Calculated properties

r²SCAN predicts that MgCdSe2 (Cm) has a unit cell volume of 439.8 Å³, a number of atoms in the cell of 16 and a volume per atom of 27.49 Å³.
r²SCAN gives KRbH2F4 (I422) a unit cell volume of 230.5 Å³, a number of formula units Z of 2 and a volume per atom of 14.41 Å³.
vdW-DF-cx+U gives VO2 (Fm-3m) a unit cell volume (Z = 4) of 106.9 Å³.
GGA-PBEsol gives CuCrS2 (R3m) a unit cell volume (hexagonal axes, 12 atoms) of 188.2 Å³.
GGA-PBE gives CePdZnIn (F-43m) a unit cell volume of 332.0 Å³ and a number of atoms in the cell of 16.
r²SCAN predicts that dipotassium disulfide (Immm) has a unit cell volume (8 atoms) of 261.7 Å³.
r²SCAN+SOC predicts that Rb2AuF (Cmcm) has a unit cell volume of 480.7 Å³, a number of atoms in the cell of 16 and a volume per atom of 30.04 Å³.
r²SCAN+SOC predicts that Sc3OsRuAu (I4/mmm) has a unit cell volume of 413.3 Å³, a number of formula units Z of 4 and a volume per atom of 17.22 Å³.
GGA-PBEsol gives B11 TiAu a unit cell volume of 65.61 Å³ and a number of formula units Z of 2.
MACE-MPA-0 (machine-learned potential) gives NiAu2Cu (Pmmm) a unit cell volume (Z = 1) of 59.03 Å³ and a volume per atom of 14.76 Å³.
GGA-PBE gives KNdTe2 (Fd-3m) a unit cell volume of 2417 Å³ and a number of formula units Z of 16.
r²SCAN gives GdHg3In4 (I4/mmm) a unit cell volume (Z = 2) of 398.9 Å³.